r²SCAN+SOC gives p-type carriers in Bi2S3 (bismuth(III) sulfide) (R-3c, rhombohedral) (remark: The undoped crystal's own electrons and holes change the coefficient by 10 μV/K or more up to 10¹⁸ per cm³ at 600 K and up to 10¹⁹ at 900 K, and the second set's often at heavier doping and lower temperature too. Those values hang on the gap, and on giving electrons and holes the same relaxation time. r2SCAN usually makes a gap too narrow. HSE06 gives these bands a gap of 0.86 eV) a Seebeck coefficient at 300 K (doping 1e+18 per cm³) of 419 μV/K, a Seebeck coefficient at 300 K (doping 1e+19 per cm³) of 227 μV/K, a Seebeck coefficient at 300 K (doping 1e+20 per cm³) of 68 μV/K and a Seebeck coefficient at 300 K (doping 1e+21 per cm³) of 23 μV/K.
r²SCAN+SOC predicts that conduction-band electrons in SmKTe2 (R-3m, rhombohedral) has a Seebeck coefficient at 300 K (doping 1e+18 per cm³) of -528 μV/K, a Seebeck coefficient at 300 K (doping 1e+19 per cm³) of -332 μV/K, a Seebeck coefficient at 300 K (doping 1e+20 per cm³) of -151 μV/K and a Seebeck coefficient at 300 K (doping 1e+21 per cm³) of -43 μV/K.
HSE06+SOC predicts that conduction-band electrons in Hf3SiO8 (I-42m, tetragonal) has a Seebeck coefficient at 300 K (doping 1e+18 per cm³) of -634 μV/K, a Seebeck coefficient at 300 K (doping 1e+19 per cm³) of -437 μV/K, a Seebeck coefficient at 300 K (doping 1e+20 per cm³) of -246 μV/K and a Seebeck coefficient at 300 K (doping 1e+21 per cm³) of -107 μV/K.
r²SCAN+SOC gives p-type carriers in Ca2Al2O5 (dicalcium aluminate) (Ima2, orthorhombic) a Seebeck coefficient at 300 K (doping 1e+18 per cm³) of 596 μV/K, a Seebeck coefficient at 300 K (doping 1e+19 per cm³) of 398 μV/K, a Seebeck coefficient at 300 K (doping 1e+20 per cm³) of 201 μV/K and a Seebeck coefficient at 300 K (doping 1e+21 per cm³) of 43 μV/K.
HSE06+SOC gives electrons in cubic HfO2 (Fm-3m) a Seebeck coefficient at 300 K (doping 1e+18 per cm³) of -564 μV/K, a Seebeck coefficient at 300 K (doping 1e+19 per cm³) of -367 μV/K, a Seebeck coefficient at 300 K (doping 1e+20 per cm³) of -181 μV/K and a Seebeck coefficient at 300 K (doping 1e+21 per cm³) of -64 μV/K.
HSE06+SOC gives holes in Si2ON2 (Cmc21) a Seebeck coefficient at 300 K (doping 1e+18 per cm³) of 624 μV/K, a Seebeck coefficient at 300 K (doping 1e+19 per cm³) of 426 μV/K, a Seebeck coefficient at 300 K (doping 1e+20 per cm³) of 237 μV/K and a Seebeck coefficient at 300 K (doping 1e+21 per cm³) of 92 μV/K.
HSE06+SOC predicts that holes in NaAsS2 (P21/c) has a Seebeck coefficient at 300 K (doping 1e+18 per cm³) of 548 μV/K, a Seebeck coefficient at 300 K (doping 1e+19 per cm³) of 352 μV/K, a Seebeck coefficient at 300 K (doping 1e+20 per cm³) of 178 μV/K and a Seebeck coefficient at 300 K (doping 1e+21 per cm³) of 84 μV/K.
r²SCAN+SOC predicts that p-type carriers in SnS (tin monosulfide) (P-1, triclinic) (remark: The undoped crystal's own electrons and holes change the coefficient by 10 μV/K or more up to 10¹⁸ per cm³ at 900 K, and the second set's often at heavier doping and lower temperature too. Those values hang on the gap, and on giving electrons and holes the same relaxation time. r2SCAN usually makes a gap too narrow. HSE06 gives these bands a gap of 0.99 eV) has a Seebeck coefficient at 300 K (doping 1e+18 per cm³) of 424 μV/K, a Seebeck coefficient at 300 K (doping 1e+19 per cm³) of 236 μV/K, a Seebeck coefficient at 300 K (doping 1e+20 per cm³) of 100 μV/K and a Seebeck coefficient at 300 K (doping 1e+21 per cm³) of 24 μV/K.
r²SCAN+SOC predicts that p-type carriers in glaserite-type V2ScK3O8 has a Seebeck coefficient at 300 K (doping 1e+18 per cm³) of 756 μV/K, a Seebeck coefficient at 300 K (doping 1e+19 per cm³) of 558 μV/K, a Seebeck coefficient at 300 K (doping 1e+20 per cm³) of 361 μV/K and a Seebeck coefficient at 300 K (doping 1e+21 per cm³) of 170 μV/K.
r²SCAN+SOC gives electrons in Ca2Sb (I4/mmm) (remark: The undoped crystal's own electrons and holes change the coefficient by 10 μV/K or more up to 10¹⁹ per cm³ at 300 K, up to 10²⁰ at 600 K and up to 10²⁰ at 900 K, and the second set's often at heavier doping and lower temperature too. Those values hang on the gap, and on giving electrons and holes the same relaxation time. r2SCAN usually makes a gap too narrow. HSE06 gives these bands a gap of 0.43 eV) a Seebeck coefficient at 300 K (doping 1e+18 per cm³) of -68 μV/K, a Seebeck coefficient at 300 K (doping 1e+19 per cm³) of -123 μV/K, a Seebeck coefficient at 300 K (doping 1e+20 per cm³) of -136 μV/K and a Seebeck coefficient at 300 K (doping 1e+21 per cm³) of -25 μV/K.
HSE06+SOC predicts that p-type carriers in YBaF5 (C2/c, monoclinic) (remark: The holes are so heavy that they may hop rather than move in bands, which the calculation assumes) has a Seebeck coefficient at 300 K (doping 1e+18 per cm³) of 695 μV/K, a Seebeck coefficient at 300 K (doping 1e+19 per cm³) of 497 μV/K, a Seebeck coefficient at 300 K (doping 1e+20 per cm³) of 304 μV/K and a Seebeck coefficient at 300 K (doping 1e+21 per cm³) of 144 μV/K.
HSE06+SOC predicts that holes in calcite-type ScBO3 (R-3c) has a Seebeck coefficient at 300 K (doping 1e+18 per cm³) of 793 μV/K, a Seebeck coefficient at 300 K (doping 1e+19 per cm³) of 595 μV/K, a Seebeck coefficient at 300 K (doping 1e+20 per cm³) of 397 μV/K and a Seebeck coefficient at 300 K (doping 1e+21 per cm³) of 206 μV/K.
HSE06+SOC gives p-type carriers in Ga5AgTe8 (C2, monoclinic) a Seebeck coefficient at 300 K (doping 1e+18 per cm³) of 383 μV/K, a Seebeck coefficient at 300 K (doping 1e+19 per cm³) of 211 μV/K, a Seebeck coefficient at 300 K (doping 1e+20 per cm³) of 110 μV/K and a Seebeck coefficient at 300 K (doping 1e+21 per cm³) of 32 μV/K.
HSE06+SOC gives conduction-band electrons in Be2Si2AsP3 (C2, monoclinic) a Seebeck coefficient at 300 K (doping 1e+18 per cm³) of -383 μV/K, a Seebeck coefficient at 300 K (doping 1e+19 per cm³) of -202 μV/K, a Seebeck coefficient at 300 K (doping 1e+20 per cm³) of -93 μV/K and a Seebeck coefficient at 300 K (doping 1e+21 per cm³) of -35 μV/K.
r²SCAN+SOC gives p-type carriers in benitoite-type BaSi4O9 a Seebeck coefficient at 300 K (doping 1e+18 per cm³) of 692 μV/K, a Seebeck coefficient at 300 K (doping 1e+19 per cm³) of 494 μV/K, a Seebeck coefficient at 300 K (doping 1e+20 per cm³) of 295 μV/K and a Seebeck coefficient at 300 K (doping 1e+21 per cm³) of 103 μV/K.
r²SCAN+SOC gives conduction-band electrons in GaNH3F3 (Aem2, orthorhombic) a Seebeck coefficient at 300 K (doping 1e+18 per cm³) of -413 μV/K, a Seebeck coefficient at 300 K (doping 1e+19 per cm³) of -221 μV/K and a Seebeck coefficient at 300 K (doping 1e+20 per cm³) of -73 μV/K.
HSE06+SOC gives conduction-band electrons in Ir2Ca2Si (C2/c, monoclinic) a Seebeck coefficient at 300 K (doping 1e+18 per cm³) of -5 μV/K, a Seebeck coefficient at 300 K (doping 1e+19 per cm³) of -5 μV/K, a Seebeck coefficient at 300 K (doping 1e+20 per cm³) of -4 μV/K and a Seebeck coefficient at 300 K (doping 1e+21 per cm³) of -1 μV/K.
r²SCAN+SOC gives p-type carriers in InZn2PN4 (Pmn2_1, orthorhombic) a Seebeck coefficient at 300 K (doping 1e+18 per cm³) of 598 μV/K, a Seebeck coefficient at 300 K (doping 1e+19 per cm³) of 400 μV/K, a Seebeck coefficient at 300 K (doping 1e+20 per cm³) of 212 μV/K and a Seebeck coefficient at 300 K (doping 1e+21 per cm³) of 62 μV/K.
r²SCAN+SOC predicts that holes in Mg3ZnS4 (P-43m) has a Seebeck coefficient at 300 K (doping 1e+18 per cm³) of 666 μV/K, a Seebeck coefficient at 300 K (doping 1e+19 per cm³) of 469 μV/K, a Seebeck coefficient at 300 K (doping 1e+20 per cm³) of 278 μV/K and a Seebeck coefficient at 300 K (doping 1e+21 per cm³) of 117 μV/K.
r²SCAN+SOC gives p-type carriers in YAG garnet a Seebeck coefficient at 300 K (doping 1e+18 per cm³) of 683 μV/K, a Seebeck coefficient at 300 K (doping 1e+19 per cm³) of 485 μV/K, a Seebeck coefficient at 300 K (doping 1e+20 per cm³) of 291 μV/K and a Seebeck coefficient at 300 K (doping 1e+21 per cm³) of 116 μV/K.
r²SCAN+SOC gives p-type carriers in SnZnCu2Te3Se (Cm, monoclinic) (remark: The undoped crystal's own electrons and holes change the coefficient by 10 μV/K or more up to 10²⁰ per cm³ at 300 K, up to 10²⁰ at 600 K and up to 10²⁰ at 900 K, and the second set's often at heavier doping and lower temperature too. Those values, of which some even have their sign reversed, hang on the overlap, and on giving electrons and holes the same relaxation time. r2SCAN can close a real gap. HSE06 gives these bands a gap of 0.27 eV) a Seebeck coefficient at 300 K (doping 1e+18 per cm³) of 6 μV/K, a Seebeck coefficient at 300 K (doping 1e+19 per cm³) of 14 μV/K, a Seebeck coefficient at 300 K (doping 1e+20 per cm³) of 54 μV/K and a Seebeck coefficient at 300 K (doping 1e+21 per cm³) of 41 μV/K.
r²SCAN+SOC gives conduction-band electrons in K2NiF4-type MgRb2F4 (I4/mmm, tetragonal) a Seebeck coefficient at 300 K (doping 1e+18 per cm³) of -408 μV/K, a Seebeck coefficient at 300 K (doping 1e+19 per cm³) of -217 μV/K and a Seebeck coefficient at 300 K (doping 1e+20 per cm³) of -70 μV/K.
HSE06+SOC gives electrons in AgAlGeS4 (I-4) a Seebeck coefficient at 300 K (doping 1e+18 per cm³) of -548 μV/K, a Seebeck coefficient at 300 K (doping 1e+19 per cm³) of -363 μV/K, a Seebeck coefficient at 300 K (doping 1e+20 per cm³) of -222 μV/K and a Seebeck coefficient at 300 K (doping 1e+21 per cm³) of -97 μV/K.
HSE06+SOC predicts that conduction-band electrons in YSc3B4O12 (P-1, triclinic) has a Seebeck coefficient at 300 K (doping 1e+18 per cm³) of -575 μV/K, a Seebeck coefficient at 300 K (doping 1e+19 per cm³) of -379 μV/K, a Seebeck coefficient at 300 K (doping 1e+20 per cm³) of -203 μV/K and a Seebeck coefficient at 300 K (doping 1e+21 per cm³) of -87 μV/K.
r²SCAN+SOC gives p-type carriers in VBa2O2F5 (P-1, triclinic) (remark: The holes are so heavy that they may hop rather than move in bands, which the calculation assumes) a Seebeck coefficient at 300 K (doping 1e+18 per cm³) of 749 μV/K, a Seebeck coefficient at 300 K (doping 1e+19 per cm³) of 551 μV/K, a Seebeck coefficient at 300 K (doping 1e+20 per cm³) of 351 μV/K and a Seebeck coefficient at 300 K (doping 1e+21 per cm³) of 144 μV/K.
r²SCAN+SOC predicts that conduction-band electrons in Cs3VO8C (Cm, monoclinic) (remark: The electrons are so heavy that they may hop rather than move in bands, which the calculation assumes) has a Seebeck coefficient at 300 K (doping 1e+18 per cm³) of -696 μV/K, a Seebeck coefficient at 300 K (doping 1e+19 per cm³) of -498 μV/K, a Seebeck coefficient at 300 K (doping 1e+20 per cm³) of -301 μV/K and a Seebeck coefficient at 300 K (doping 1e+21 per cm³) of -113 μV/K.
HSE06+SOC gives conduction-band electrons in Mg2Bi3Sb3O14 (R-3m, rhombohedral) a Seebeck coefficient at 300 K (doping 1e+18 per cm³) of -480 μV/K, a Seebeck coefficient at 300 K (doping 1e+19 per cm³) of -285 μV/K, a Seebeck coefficient at 300 K (doping 1e+20 per cm³) of -120 μV/K and a Seebeck coefficient at 300 K (doping 1e+21 per cm³) of -68 μV/K.
HSE06+SOC predicts that p-type carriers in BiSe2 (bismuth diselenide) (C2/m, monoclinic) has a Seebeck coefficient at 300 K (doping 1e+18 per cm³) of 491 μV/K, a Seebeck coefficient at 300 K (doping 1e+19 per cm³) of 303 μV/K, a Seebeck coefficient at 300 K (doping 1e+20 per cm³) of 175 μV/K and a Seebeck coefficient at 300 K (doping 1e+21 per cm³) of 85 μV/K.
r²SCAN+SOC predicts that holes in KSnSb (P63mc) (remark: The undoped crystal's own electrons and holes change the coefficient by 10 μV/K or more up to 10¹⁸ per cm³ at 600 K and up to 10¹⁹ at 900 K, and the second set's often at heavier doping and lower temperature too. Those values, of which some even have their sign reversed, hang on the gap, and on giving electrons and holes the same relaxation time. r2SCAN usually makes a gap too narrow. HSE06 gives these bands a gap of 0.64 eV) has a Seebeck coefficient at 300 K (doping 1e+18 per cm³) of 356 μV/K, a Seebeck coefficient at 300 K (doping 1e+19 per cm³) of 172 μV/K and a Seebeck coefficient at 300 K (doping 1e+20 per cm³) of 64 μV/K.
r²SCAN+SOC gives conduction-band electrons in SnHg2Se4 (I-4, tetragonal) (remark: The undoped crystal's own electrons and holes change the coefficient by 10 μV/K or more up to 10¹⁸ per cm³ at 900 K, and the second set's often at heavier doping and lower temperature too. Those values hang on the gap, and on giving electrons and holes the same relaxation time. r2SCAN usually makes a gap too narrow. HSE06 gives these bands a gap of 0.91 eV) a Seebeck coefficient at 300 K (doping 1e+18 per cm³) of -182 μV/K and a Seebeck coefficient at 300 K (doping 1e+19 per cm³) of -61 μV/K.
r²SCAN+SOC predicts that conduction-band electrons in Zr3La4O12 (P-1, triclinic) has a Seebeck coefficient at 300 K (doping 1e+18 per cm³) of -623 μV/K, a Seebeck coefficient at 300 K (doping 1e+19 per cm³) of -425 μV/K, a Seebeck coefficient at 300 K (doping 1e+20 per cm³) of -228 μV/K and a Seebeck coefficient at 300 K (doping 1e+21 per cm³) of -62 μV/K.
r²SCAN+SOC gives p-type carriers in tetragonal lutetium pyrogermanate (remark: The holes are so heavy that they may hop rather than move in bands, which the calculation assumes) a Seebeck coefficient at 300 K (doping 1e+18 per cm³) of 759 μV/K, a Seebeck coefficient at 300 K (doping 1e+19 per cm³) of 560 μV/K, a Seebeck coefficient at 300 K (doping 1e+20 per cm³) of 363 μV/K and a Seebeck coefficient at 300 K (doping 1e+21 per cm³) of 172 μV/K.